Calculated properties

Within r²SCAN, tetragonal Mo2RuRh3Si2 (I4mm) is found to have a cell volume of 215.7 Å³ and a number of atoms in the cell of 16. gallium(III) nitride was studied in DFT-LDA, where its cell volume (4 atoms) equals 44.30 Å³. HfN (P63/mmc) was studied in r²SCAN, where its cell volume equals 46.03 Å³ and its number of formula units Z equals 2. orthorhombic Y2Si (Cmcm) was studied in r2SCAN+SOC, where its cell volume equals 313.5 Å³, its number of atoms in the cell equals 12 and its volume per atom equals 26.13 Å³. monoclinic AgTiNbO5 (Cm) was studied in r²SCAN, where its cell volume (Z = 6) equals 607.7 Å³. monoclinic Mg2Zn3Se3Te2 (Cm) was studied in HSE, where its cell volume equals 535.5 Å³ and its number of formula units Z equals 2. trigonal ZrV2S4Se2 (P-3m1) was studied in vdW-DF2, where its cell volume equals 205.4 Å³ and its number of formula units Z equals 1. Within GGA-PBEsol, cubic Ti2RuCu (Fm-3m) is found to have a cell volume of 225.3 Å³ and a number of formula units Z of 4. cadmium(II) telluride was studied in PET-MAD-S 1.6 (machine-learned potential), where its cell volume equals 281.6 Å³ and its number of atoms in the cell equals 8. Within Stillinger-Weber (force field), orthorhombic Cd3S2Se (Imm2) is found to have a cell volume of 309.0 Å³, a number of formula units Z of 2 and a volume per atom of 25.75 Å³. Within MACE-MPA-0 (machine-learned potential), cubic Hf3TiO8 (Pm-3m) is found to have a cell volume (12 atoms) of 126.5 Å³. AgCl (F-43m) was studied in PET-OMAD-S (machine-learned potential), where its cell volume equals 204.1 Å³ and its number of formula units Z equals 4. Within PBE+D3(BJ), hexagonal AlB3Sb4 (P-6m2) is found to have a cell volume (Z = 1) of 178.9 Å³. Within r²SCAN, orthorhombic Pd4BiAs3 (Imm2) is found to have a cell volume (16 atoms) of 295.5 Å³ and a volume per atom of 18.47 Å³. Within r²SCAN, AgZnGa (P3m1) is found to have a cell volume (Z = 1) of 48.72 Å³. trigonal Pb3Mg3S2Se4 (P-3m1) was studied in SevenNet-l3i5 (machine-learned potential), where its cell volume (Z = 1) equals 293.3 Å³. orthorhombic WOsB6 (Imm2) was studied in GGA-PBE, where its cell volume equals 137.1 Å³, its number of atoms in the cell equals 16 and its volume per atom equals 8.570 Å³. Within r²SCAN, rhombohedral AgLaO2 (R-3m) is found to have a cell volume (hexagonal axes) of 233.3 Å³ and a number of formula units Z of 3. Within r²SCAN, KNb4O5F (P4/mmm) is found to have a cell volume of 145.2 Å³, a number of formula units Z of 1 and a volume per atom of 13.20 Å³. Within r²SCAN, orthorhombic Ru2CuAl3 (Cmmm) is found to have a cell volume of 157.4 Å³, a number of formula units Z of 2 and a volume per atom of 13.11 Å³. Within GGA-PBEsol, tetragonal Sr2CuNiO3Se (P4/nmm) is found to have a cell volume of 236.6 Å³ and a number of formula units Z of 2. MgPb4SnSe5S (Pm) was studied in GGA-PBE, where its cell volume (12 atoms) equals 334.5 Å³. Within r²SCAN, monoclinic Sc3CoGa3 (C2/m) is found to have a cell volume (Z = 4) of 511.3 Å³. monoclinic Pt4SiGe3 (Pm) was studied in GGA-PBEsol, where its cell volume equals 126.8 Å³ and its number of atoms in the cell equals 8.